With r²SCAN, we obtain for HfSi₂O₆ [C2/c] an elastic tensor component C11 of 180 GPa, an elastic tensor component C12 of 87.3 GPa, an elastic tensor component C13 of 41.2 GPa, an elastic tensor component C22 of 196 GPa, an elastic tensor component C23 of 63.4 GPa and an elastic tensor component C33 of 200 GPa.